Simulation summary

MnTiTe4 (space group C2/m) by r2SCAN+rVV10 → shortest Mn–neighbor distance in the first coordination shell 2.725 Å, d_max from Mn to its first coordination shell 2.747 Å